{"formula": "Sc6Fe5Al7", "sg": "P63/mcm, hexagonal", "xc": "r2SCAN", "V_zz(Sc) [×10²¹ V/m²]": 1.26, "Sc-site field-gradient asymmetry parameter": 0.16, "Sc quadrupolar coupling constant C_Q (absolute value) [MHz]": 6.73, "highest pure quadrupole resonance frequency of scandium [MHz]": 1.44}
{"formula": "MgRhZn2", "sg": "I4/mmm, tetragonal", "xc": "r2SCAN", "V_zz(Zn) [×10²¹ V/m²]": -3.88, "Zn-site field-gradient asymmetry parameter": 0.00, "Zn quadrupolar coupling constant C_Q (absolute value) [MHz]": 11.5, "highest pure quadrupole resonance frequency of zinc [MHz]": 3.44}
{"formula": "Mn5Si", "sg": "Amm2, orthorhombic", "xc": "r2SCAN", "V_zz(Si) [×10²¹ V/m²]": 0.57, "Si-site field-gradient asymmetry parameter": 0.51}
{"formula": "MnRhGeO6", "sg": "P42nm, tetragonal", "xc": "r2SCAN+U", "V_zz(Ge) [×10²¹ V/m²]": -2.24, "Ge-site field-gradient asymmetry parameter": 0.91, "Ge quadrupolar coupling constant C_Q (absolute value) [MHz]": 10.6, "highest pure quadrupole resonance frequency of germanium [MHz]": 1.65}
{"formula": "V2P", "sg": "Pnma, orthorhombic", "xc": "r2SCAN", "V_zz(P) [×10²¹ V/m²]": 2.83, "P-site field-gradient asymmetry parameter": 0.26}
{"formula": "TlCu2O2", "sg": "Imma, orthorhombic", "xc": "r2SCAN+U", "V_zz(Tl) [×10²¹ V/m²]": 23.8, "Tl-site field-gradient asymmetry parameter": 0.71, "V_zz(O) [×10²¹ V/m²]": 2.52, "O-site field-gradient asymmetry parameter": 0.18, "O quadrupolar coupling constant C_Q (absolute value) [MHz]": 1.56, "highest pure quadrupole resonance frequency of oxygen [MHz]": 0.464}
{"formula": "Ba5Cd2Sb4O2", "sg": "C2/m, monoclinic", "xc": "r2SCAN+rVV10", "V_zz(Cd) [×10²¹ V/m²]": -3.65, "Cd-site field-gradient asymmetry parameter": 0.15, "V_zz(O) [×10²¹ V/m²]": 1.77, "O-site field-gradient asymmetry parameter": 0.14, "O quadrupolar coupling constant C_Q (absolute value) [MHz]": 1.09, "highest pure quadrupole resonance frequency of oxygen [MHz]": 0.327}
{"formula": "C14H8Cl2N4", "sg": "P21/c", "xc": "r2SCAN+rVV10", "V_zz(Cl) [×10²¹ V/m²]": 35.4, "Cl-site field-gradient asymmetry parameter": 0.13, "Cl quadrupolar coupling constant C_Q (absolute value) [MHz]": 70.0, "highest pure quadrupole resonance frequency of chlorine [MHz]": 35.1}
{"formula": "ZrPtGa", "sg": "P-62m, hexagonal", "xc": "r2SCAN", "V_zz(Zr) [×10²¹ V/m²]": -3.86, "Zr-site field-gradient asymmetry parameter": 0.79, "Zr quadrupolar coupling constant C_Q (absolute value) [MHz]": 16.4, "highest pure quadrupole resonance frequency of zirconium [MHz]": 4.50, "V_zz(Ga) [×10²¹ V/m²]": -2.48, "Ga-site field-gradient asymmetry parameter": 0.84}
{"formula": "ZrAgAl", "sg": "Pnma, orthorhombic", "xc": "r2SCAN", "V_zz(Zr) [×10²¹ V/m²]": -4.22, "Zr-site field-gradient asymmetry parameter": 0.04, "Zr quadrupolar coupling constant C_Q (absolute value) [MHz]": 18.0, "highest pure quadrupole resonance frequency of zirconium [MHz]": 5.38, "V_zz(Ag) [×10²¹ V/m²]": -5.47, "Ag-site field-gradient asymmetry parameter": 0.21}
{"formula": "Na3Th(PO4)(P2O7)", "sg": "P-1", "xc": "r2SCAN", "V_zz(Th) [×10²¹ V/m²]": 33.1, "Th-site field-gradient asymmetry parameter": 0.61, "Th quadrupolar coupling constant C_Q (absolute value) [MHz]": 2490, "highest pure quadrupole resonance frequency of thorium [MHz]": 703}
{"formula": "Ru2RhAl3", "sg": "Cmmm, orthorhombic", "xc": "r2SCAN", "V_zz(Ru) [×10²¹ V/m²]": -2.28, "Ru-site field-gradient asymmetry parameter": 0.12, "Ru quadrupolar coupling constant C_Q (absolute value) [MHz]": 25.4, "highest pure quadrupole resonance frequency of ruthenium [MHz]": 7.59, "V_zz(Rh) [×10²¹ V/m²]": 5.14, "Rh-site field-gradient asymmetry parameter": 0.15}
{"formula": "PdAu4Sn", "sg": "C2/m, monoclinic", "xc": "r2SCAN", "V_zz(Pd) [×10²¹ V/m²]": 5.70, "Pd-site field-gradient asymmetry parameter": 0.24, "Pd quadrupolar coupling constant C_Q (absolute value) [MHz]": 91.0, "highest pure quadrupole resonance frequency of palladium [MHz]": 27.0, "V_zz(Sn) [×10²¹ V/m²]": -11.7, "Sn-site field-gradient asymmetry parameter": 0.41}
{"formula": "Hf2RhGa3", "sg": "Cm, monoclinic", "xc": "r2SCAN", "V_zz(Rh) [×10²¹ V/m²]": 4.80, "Rh-site field-gradient asymmetry parameter": 0.82}
{"formula": "SrRh2Cu", "sg": "R3m", "xc": "r2SCAN", "V_zz(Sr) [×10²¹ V/m²]": -8.90, "Sr-site field-gradient asymmetry parameter": 0.00, "Sr quadrupolar coupling constant C_Q (absolute value) [MHz]": 65.6, "highest pure quadrupole resonance frequency of strontium [MHz]": 10.9, "V_zz(Cu) [×10²¹ V/m²]": 4.43, "Cu-site field-gradient asymmetry parameter": 0.00}
{"formula": "Chevrel-phase SrMo6S8", "xc": "r2SCAN", "V_zz(Sr) [×10²¹ V/m²]": -7.05, "Sr-site field-gradient asymmetry parameter": 0.00, "Sr quadrupolar coupling constant C_Q (absolute value) [MHz]": 52.0, "highest pure quadrupole resonance frequency of strontium [MHz]": 8.67, "V_zz(Mo) [×10²¹ V/m²]": -2.53, "Mo-site field-gradient asymmetry parameter": 0.61}